DFT results

Compound & Space group & Method & Result \\
\hline
Zn4S2TeSe & P-4m2 & DFT-PBEsol & unit cell volume 352.9 Å³; number of formula units Z 2 \\
CuRhFe & P4/nmm & DFT-PBEsol & conventional cell volume 72.73 Å³; number of atoms in the cell 6; volume per atom 12.12 Å³ \\